[r2SCAN] AlRhF6 (R-3, #148): total spin moment = 0.00 μB per formula unit
[r2SCAN+U] Cr(BF4)F (C2/c) (remark: the magnetic order is undecided): magnetic moment = 4.00 μB per formula unit
[PBEsol] Fe3Ir4Si (I4/mmm, #139): net moment = 0.00 μB/formula unit
[TPSS] MnCrF5 (C2/c, #15): magnetic moment = 8.00 μB/formula unit
[r2SCAN+rVV10] Hf2CrN (P6_3/mmc, #194) (remark: not the ground state): total spin moment = 2.43 μB/formula unit
[r2SCAN] SrAg4In8 (I4/mmm, #139): total spin moment per formula unit = 0.00 μB
[r2SCAN] Pd9Pt2Zn (P4/mmm, #123): net moment = 2.83 μB/formula unit
[r2SCAN] Cd2SiS4 (P-42m): net magnetic moment per formula unit = 0.00 μB
[r2SCAN+U] K2CrTcO6 (Fm-3m, #225): total magnetic moment = 0.00 μB per formula unit
[PBEsol] RuCo8Ni (P3m1) (remark: another spin order may be lower): total magnetic moment = 12.67 μB/formula unit
[r2SCAN] MoFe4Au (F-43m, #216) (remark: doubtful; another spin order may be lower): magnetic moment per formula unit = 8.18 μB
[LAK] NiFe (P-6m2, #187): total spin moment = 3.53 μB per formula unit
[PBE] TiSi2 (Fm-3m, #225): magnetic moment = 0.37 μB/formula unit
[r2SCAN] Sc2V3Si4 (P41212): net magnetic moment = 0.00 μB per formula unit
[r2SCAN+rVV10] AlFe3O6 (R3, #146): net moment = 5.0 μB/formula unit
[r2SCAN+rVV10] NaSn2Sb2 (R-3m, #166): net moment = 0.00 μB/formula unit